Simulation summary

formula & theory & remark & hole barrier [eV] \\
\hline
crystalline Hf$_3$TiN$_4$ gate electrode on a-HfO$_2$, with 7 interfacial O atoms per nm² & r2SCAN with HSE06 band edges & a learned potential made the glass; doubtful & 3.398 \\